First-principles data

Al2Ni2KGe2SbO12 (space group P-1); r2SCAN+U; unit cell volume (20 atoms): 260.8 Å³
ZrMoS4 (zirconium molybdenum sulfide) (space group P-6m2); GFN1-xTB (tight binding) (remark: doubtful: it relaxed to a cell whose proportions differ from the given one's by over 8%); unit cell volume (Z = 1): 116.8 Å³
Y7ScO12 (yttrium scandium oxide) (space group Pm); hybrid DFT (HSE06); unit cell volume: 251.7 Å³; number of atoms in the cell: 20
TaPO (space group P21/c); DFT (r2SCAN); unit cell volume (12 atoms): 172.9 Å³
La3Sc2In2N7 (lanthanum scandium indium nitride) (space group I4/mmm); PET-OMat-S (machine-learned potential); unit cell volume (Z = 2): 431.9 Å³
Cs2AgCuBr6 (space group I4/mmm); r2SCAN+SOC; unit cell volume (Z = 2): 642.5 Å³; volume per atom: 32.13 Å³
In2AlP2Sb (space group I-4m2); PET-MAD-S 1.6 (machine-learned potential); unit cell volume (12 atoms): 318.0 Å³
CuZnGaSe3 (copper zinc gallium selenide) (space group Cm); hybrid DFT (HSE06); unit cell volume: 270.5 Å³; number of atoms in the cell: 12
ThIr (space group Cmcm); DFT (r2SCAN); unit cell volume (Z = 4): 187.6 Å³; volume per atom: 23.45 Å³
ZrSc7Bi4 intermetallic (space group I-42m); PET-OMat-S (machine-learned potential); unit cell volume: 597.7 Å³; number of formula units Z: 2
La3NSe3 (space group Pnma); DFT (r2SCAN); unit cell volume (Z = 4): 753.5 Å³; volume per atom: 26.91 Å³
ScCo2 (space group P63/mmc); DFT (r2SCAN); unit cell volume: 165.0 Å³; number of atoms in the cell: 12
Sr3O2(AsO4) (space group Cmc21); DFT (r2SCAN); unit cell volume: 667.6 Å³; number of atoms in the cell: 40
Cs3RbBr8 (cesium rubidium bromide) (space group Cm); r2SCAN+SOC; unit cell volume: 1094 Å³; number of formula units Z: 2; volume per atom: 45.59 Å³
Ni2Pt2SiGe3 (space group Pm); SevenNet-0 (machine-learned potential); unit cell volume (8 atoms): 119.2 Å³
Nb2Cu (space group I4/mcm); DFT (LDA); unit cell volume (12 atoms): 183.0 Å³
Zn26GeS27 (space group F-43m); r2SCANh; unit cell volume: 4288 Å³; number of atoms in the cell: 216
Zn5S3Se2 (space group I-4m2); DFT (r2SCAN); unit cell volume: 415.8 Å³; number of formula units Z: 2; volume per atom: 20.79 Å³
In3GaSb2P2 (space group Cmm2); DFT (PBEsol); unit cell volume: 452.2 Å³; number of formula units Z: 2
Ru3HgC (ruthenium mercury carbide) (space group R-3m); SevenNet-0 (machine-learned potential); unit cell volume (hexagonal axes, Z = 3): 208.6 Å³; volume per atom: 13.91 Å³
Na2TlCl3 (sodium thallium chloride) (space group Pmc21); optB86b-vdW; unit cell volume (12 atoms): 305.6 Å³
PdAg4Au7 intermetallic (space group P-3m1); DFT (r2SCAN); unit cell volume (Z = 2): 412.3 Å³
3C-GeC; PET-OMat-S (machine-learned potential); unit cell volume: 97.53 Å³; number of atoms in the cell: 8
Sn2GeC (space group P3m1); PET-OMAD-S (machine-learned potential); unit cell volume: 86.38 Å³; number of formula units Z: 1; volume per atom: 21.60 Å³